1. As<sub>2</sub>Co<sub>2</sub>O<sub>8</sub>Sr (#148): r2SCAN+U vibrational entropy S<sub>vib</sub> at T = 50 K 26 J/(mol K), vibrational entropy S<sub>vib</sub> at T = 100 K 79 J/(mol K), vibrational entropy S<sub>vib</sub> at T = 200 K 187 J/(mol K), vibrational entropy S<sub>vib</sub> at T = 298 K 276 J/(mol K), vibrational entropy S<sub>vib</sub> at T = 600 K 467 J/(mol K), vibrational entropy S<sub>vib</sub> at T = 1000 K 624 J/(mol K)
2. La<sub>2</sub>ScSe<sub>6</sub>Y (#14): r2SCAN+rVV10 vibrational entropy S<sub>vib</sub> at T = 50 K 56 J/(mol K), vibrational entropy S<sub>vib</sub> at T = 100 K 154 J/(mol K), vibrational entropy S<sub>vib</sub> at T = 200 K 298 J/(mol K), vibrational entropy S<sub>vib</sub> at T = 298 K 392 J/(mol K), vibrational entropy S<sub>vib</sub> at T = 600 K 562 J/(mol K), vibrational entropy S<sub>vib</sub> at T = 1000 K 689 J/(mol K)
3. BaF<sub>2</sub>O<sub>5</sub>TeW (#14): r2SCAN vibrational entropy S<sub>vib</sub> at T = 50 K 31 J/(mol K), vibrational entropy S<sub>vib</sub> at T = 100 K 83 J/(mol K), vibrational entropy S<sub>vib</sub> at T = 200 K 175 J/(mol K), vibrational entropy S<sub>vib</sub> at T = 298 K 247 J/(mol K), vibrational entropy S<sub>vib</sub> at T = 600 K 399 J/(mol K), vibrational entropy S<sub>vib</sub> at T = 1000 K 520 J/(mol K)
4. Rb2CeSc2S6 (C2/m): r2SCAN+rVV10 vibrational entropy S<sub>vib</sub> at T = 50 K 41 J/(mol K), vibrational entropy S<sub>vib</sub> at T = 100 K 120 J/(mol K), vibrational entropy S<sub>vib</sub> at T = 200 K 258 J/(mol K), vibrational entropy S<sub>vib</sub> at T = 298 K 355 J/(mol K), vibrational entropy S<sub>vib</sub> at T = 600 K 540 J/(mol K), vibrational entropy S<sub>vib</sub> at T = 1000 K 678 J/(mol K)
5. Ca<sub>3</sub>Se<sub>4</sub>Sn (#123): r2SCAN+rVV10 vibrational entropy S<sub>vib</sub> at T = 50 K 37.6 J/(mol K), vibrational entropy S<sub>vib</sub> at T = 100 K 114.4 J/(mol K), vibrational entropy S<sub>vib</sub> at T = 200 K 230.4 J/(mol K), vibrational entropy S<sub>vib</sub> at T = 298 K 304.8 J/(mol K), vibrational entropy S<sub>vib</sub> at T = 600 K 441.6 J/(mol K), vibrational entropy S<sub>vib</sub> at T = 1000 K 543.2 J/(mol K)
6. KMgAs (P4/nmm): r2SCAN+rVV10 vibrational entropy S<sub>vib</sub> at T = 50 K 10.5 J/(mol K), vibrational entropy S<sub>vib</sub> at T = 100 K 35.4 J/(mol K), vibrational entropy S<sub>vib</sub> at T = 200 K 75.9 J/(mol K), vibrational entropy S<sub>vib</sub> at T = 298 K 103.2 J/(mol K), vibrational entropy S<sub>vib</sub> at T = 600 K 153.9 J/(mol K), vibrational entropy S<sub>vib</sub> at T = 1000 K 191.7 J/(mol K)
7. ScAlO3 (R-3): r2SCAN vibrational entropy S<sub>vib</sub> at T = 50 K 1.5 J/(mol K), vibrational entropy S<sub>vib</sub> at T = 100 K 9.0 J/(mol K), vibrational entropy S<sub>vib</sub> at T = 200 K 38.0 J/(mol K), vibrational entropy S<sub>vib</sub> at T = 298 K 68.5 J/(mol K), vibrational entropy S<sub>vib</sub> at T = 600 K 140.0 J/(mol K), vibrational entropy S<sub>vib</sub> at T = 1000 K 200.0 J/(mol K)
8. CaMo<sub>2</sub>O<sub>4</sub> (#227): r2SCAN+U vibrational entropy S<sub>vib</sub> at T = 50 K 8.4 J/(mol K), vibrational entropy S<sub>vib</sub> at T = 100 K 31.5 J/(mol K), vibrational entropy S<sub>vib</sub> at T = 200 K 86.1 J/(mol K), vibrational entropy S<sub>vib</sub> at T = 298 K 135.1 J/(mol K), vibrational entropy S<sub>vib</sub> at T = 600 K 241.5 J/(mol K), vibrational entropy S<sub>vib</sub> at T = 1000 K 326.9 J/(mol K)
9. RbVO(PO<sub>4</sub>) (rubidium vanadyl phosphate) (#19): r2SCAN+U vibrational entropy S<sub>vib</sub> at T = 50 K 20.0 J/(mol K), vibrational entropy S<sub>vib</sub> at T = 100 K 56.0 J/(mol K), vibrational entropy S<sub>vib</sub> at T = 200 K 118.4 J/(mol K), vibrational entropy S<sub>vib</sub> at T = 298 K 168.0 J/(mol K), vibrational entropy S<sub>vib</sub> at T = 600 K 278.4 J/(mol K), vibrational entropy S<sub>vib</sub> at T = 1000 K 372.8 J/(mol K)
10. AlCu<sub>2</sub>O<sub>7</sub>Sr<sub>2</sub>Y (#46): r2SCAN vibrational entropy S<sub>vib</sub> at T = 50 K 20 J/(mol K), vibrational entropy S<sub>vib</sub> at T = 100 K 75 J/(mol K), vibrational entropy S<sub>vib</sub> at T = 200 K 192 J/(mol K), vibrational entropy S<sub>vib</sub> at T = 298 K 287 J/(mol K), vibrational entropy S<sub>vib</sub> at T = 600 K 488 J/(mol K), vibrational entropy S<sub>vib</sub> at T = 1000 K 646 J/(mol K)
11. Cs<sub>2</sub>La<sub>2</sub>PaSe<sub>6</sub> (#12): r2SCAN+rVV10 vibrational entropy S<sub>vib</sub> at T = 50 K 92 J/(mol K), vibrational entropy S<sub>vib</sub> at T = 100 K 220 J/(mol K), vibrational entropy S<sub>vib</sub> at T = 200 K 389 J/(mol K), vibrational entropy S<sub>vib</sub> at T = 298 K 495 J/(mol K), vibrational entropy S<sub>vib</sub> at T = 600 K 684 J/(mol K), vibrational entropy S<sub>vib</sub> at T = 1000 K 824 J/(mol K)
12. PdS2O7 (P21/c): r2SCAN vibrational entropy S<sub>vib</sub> at T = 50 K 18 J/(mol K), vibrational entropy S<sub>vib</sub> at T = 100 K 55 J/(mol K), vibrational entropy S<sub>vib</sub> at T = 200 K 124 J/(mol K), vibrational entropy S<sub>vib</sub> at T = 298 K 181 J/(mol K), vibrational entropy S<sub>vib</sub> at T = 600 K 313 J/(mol K), vibrational entropy S<sub>vib</sub> at T = 1000 K 427 J/(mol K)